First-principles data

[PBEsol+D3(BJ)-ATM] SrSnN2 in I-42d, no. 122 (remark: doubtful): one-third of the trace of the high-frequency dielectric tensor = 6.572, long-wavelength refractive index n_∞ averaged over polarisation directions = 2.563